Computed values

r²SCAN run on LiMn2Pd3 in No. 51 finished: total magnetic moment per formula unit = 0.00 μB
r2SCAN+U run on VP2O7 in C2/c (remark: the magnetic order is undecided) finished: total magnetic moment = 0.00 μB per formula unit
r²SCAN run on Sr17MnCu18P18 in No. 156 (remark: the magnetic order is undecided) finished: total spin moment per formula unit = 0.00 μB
r²SCAN run on GdLuOsPt in F-43m finished: total magnetic moment per formula unit = 7.0 μB